Calculated properties

## AgVP2O7 (space group P21/c)
r²SCAN+U results
largest local moment: 1.55 μ_B
Js: 0.18 T
energy change from FM to the most stable non-FM ordering: 1 meV per magnetic atom

## monoclinic EuRb2CsF6 (space group No. 12)
DFT (r2SCAN) results
energy above the ground-state hull: 42 meV atom⁻¹
cohesive energy: 4.29 eV per atom
mass per unit volume: 4.10 g/cm³

## hexagonal ordered ScSb0.5As0.5 (space group No. 194)
hybrid DFT (HSE06) results
theoretical SOC-corrected band gap: 0.00 eV

## Zn4InGaO7 (space group P63/mmc), +2.4% biaxial strain in the (0001) plane, other dimensions held
DFT (r2SCAN) results
lowest q = 0 optical phonon frequency ν_opt (minus sign if imaginary): 27.19 cm^-1
average ε∞: 4.262
static refractive index n(0) averaged over directions: 2.064

## monoclinic In2CuPd8(100) (space group No. 12), 13.3 Å film
DFT (PBEsol) results
near-Fermi-level density of states (DOS, window half-width ≈ 0.2 eV): 0.597 states/eV per atom

## tetragonal Au2PtRh (space group No. 99)
DFT (r2SCAN) results
average Rh Bader charge: 0.23 e
average Pt Bader charge: -0.13 e
average Au Bader charge: -0.05 e

## SrZrO3 (space group Pnma), +2.25% shear strain between [010] and [100]
DFT (r2SCAN) results
lowest q = 0 optical phonon frequency ν_opt (minus sign if imaginary): 94.46 cm^-1
average ε∞: 4.247
static refractive index n(0) averaged over directions: 2.061

## melt-quenched amorphous O0.625Al0.25Hf0.125, arsenic-for-aluminum substitution (As(Al)), mean over sites
DFT (r2SCAN) results
remark: the same calculation in HSE06 failed its lab check; a learned potential made the glass
double donor level (+2/+1) above Ev: 1.79 eV
donor level (+1/0) above Ev: 0.86 eV
acceptor level (0/−1) above Ev: 3.40 eV
transition level (+2/0) above Ev: 1.33 eV

## rhombohedral AlZnAsS (space group No. 160), manganese-for-zinc substitution (Mn(Zn)), in the growth that favours it most
r²SCAN with HSE06 band edges results
defect formation energy of the -1 charge state for EF at the valence band edge: 2.71 eV

## cubic Al15Ni3Ge4 (space group No. 229)
DFT (r2SCAN) results
average volume of nickel atoms by Bader partitioning: 32.4 Å³
average volume of aluminum atoms by Bader partitioning: 10.1 Å³
average volume of germanium atoms by Bader partitioning: 29.8 Å³

## monoclinic ZrS2Br2 (space group No. 12), +1% biaxial strain in the (001) plane
rVV10 results
average volume per atom: 27 A^3/atom

## trigonal Zr8Ge2C3N3 (space group No. 164)
DFT (r2SCAN) results
absorption cross section per particle volume (C_abs/V) for a small sphere immersed in water, 400 to 700 nm: 19 μm²/μm³
absorption cross section per particle volume (C_abs/V) for a small sphere immersed in water, 700 to 1350 nm: 5.0 μm²/μm³